WC predicts that CaSiZn (C2/m) has a cell volume V of 228.5 Å³ and a number of formula units Z of 4. DFT (r2SCAN) predicts that O4SbSc (P2/c) has a volume of the unit cell (Z = 2) of 140.2 Å³. r²SCAN+D4 predicts that ClNO3 (P2_1/m) has a volume of the unit cell (Z = 2) of 167.5 Å³. DFT (r2SCAN) gives Al3As5BIn (Cm) a unit cell volume (20 atoms) of 436.3 Å³. HSE12s predicts that Y3PtAl3Sn2 (P-62m) has a volume of the conventional unit cell of 196.4 Å³ and a number of formula units Z of 1. DFT (r2SCAN) gives CuO8TlW2 (P2) a cell volume V (12 atoms) of 145.4 Å³ and a volume per atom of 12.12 Å³. r²SCAN+rVV10 predicts that AsBa2NZn (P2_1/m) has a unit-cell volume (10 atoms) of 257.0 Å³ and a volume per atom of 25.70 Å³. PET-MAD-S 1.6 (machine-learned potential) predicts that ClF6K2Pb (Fm-3m) has a conventional cell volume of 848.2 Å³ and a number of formula units Z of 4. GAM predicts that Cl2IRb (P6_3/mmc) has a volume of the unit cell of 371.9 Å³ and a number of atoms in the cell of 8. PET-OMAD-S (machine-learned potential) gives GeMgO3 ilmenite a cell volume V (hexagonal axes) of 293.7 Å³, a number of formula units Z of 6 and a volume per atom of 9.791 Å³. DFT (r2SCAN) gives CdMg2N2 (P-3m1) a unit-cell volume of 63.13 Å³ and a number of formula units Z of 1. PET-MAD-S 1.6 (machine-learned potential) gives Mo4W5 (C2/m) a cell volume V (Z = 2) of 285.9 Å³ and a volume per atom of 15.89 Å³. DFT-PBE predicts that fcc Cu has a volume of the unit cell (4 atoms) of 48.24 Å³ and a volume per atom of 12.06 Å³. r²SCAN+D3(BJ) predicts that TaW2S6 (Cm) has a cell volume of 329.1 Å³ and a number of formula units Z of 2. EAM (force field) predicts that Al5W3 (P4/mmm) has a volume of the conventional unit cell of 137.3 Å³, a number of atoms in the cell of 8 and a volume per atom of 17.16 Å³. DFT-PBE gives wurtzite AsGa (P6_3mc) a unit cell volume of 95.95 Å³ and a number of atoms in the cell of 4. PET-OMat-S+D3(BJ) (machine-learned potential) predicts that In2S5Sc2Se (Cm) has a unit-cell volume of 468.8 Å³ and a number of atoms in the cell of 20. DFT (r2SCAN) predicts that Ca3Si2Zn (Pnma) has a cell volume of 598.1 Å³ and a number of formula units Z of 4. hybrid DFT (HSE06) gives OSr (P6_3/mmc) a volume of the unit cell (Z = 2) of 80.86 Å³. revTPSS gives ClO3Rb (R3m) a volume of the unit cell (hexagonal axes) of 291.8 Å³ and a number of formula units Z of 3. DFT (LDA) gives Sb2O3 (Fd-3m) a cell volume (80 atoms) of 1291 Å³. DFT (r2SCAN) predicts that Ba3MnO9Ta2 (P-3m1) has a volume of the unit cell of 210.3 Å³ and a number of formula units Z of 1. DFT-PBEsol gives AlF5Fe (Immm) a unit cell volume of 166.5 Å³ and a number of formula units Z of 2. DFT (r2SCAN) predicts that Ta3Sn (Pm-3n) has a volume of the unit cell of 148.8 Å³ and a number of formula units Z of 2. DFT (r2SCAN) gives Hf2N3Zr2 (R-3m) a unit cell volume (hexagonal axes, 21 atoms) of 283.9 Å³. CHGNet 0.3.0 (machine-learned potential) predicts that CoGe2 (Cmce) has a conventional cell volume of 353.0 Å³ and a number of formula units Z of 8. DFT (r2SCAN) predicts that breyite (CaO3Si) has a unit cell volume (30 atoms) of 375.3 Å³. r²SCAN+rVV10 predicts that LaAgSb2O5 (P21/c) has a conventional cell volume (72 atoms) of 1111 Å³. PET-MAD-S 1.6 (machine-learned potential) gives AgB2CuSe4 (I-4) a unit cell volume (16 atoms) of 288.8 Å³. optB86b-vdW predicts that CSi (P-6m2) has a cell volume (Z = 1) of 18.29 Å³. r²SCAN+rVV10 predicts that La2P4Zn3 (P2_1/m) has a conventional cell volume (Z = 4) of 734.8 Å³. MACE-MPA-0 (machine-learned potential) gives Ce2O2Te (P-3m1) a unit cell volume (5 atoms) of 104.9 Å³ and a volume per atom of 20.98 Å³.